{"formula": "perovskite GdTiO3", "case": "bands: r2scan, kelvin: 600", "xc": "r²SCAN+DMFT on the frontier bands at 600 K, paramagnetic", "PM-phase bandgap Eg with the frontier bands treated in DMFT [eV]": 1.7, "long-time local moment mz (frontier-band DMFT, PM phase) [μB]": 1}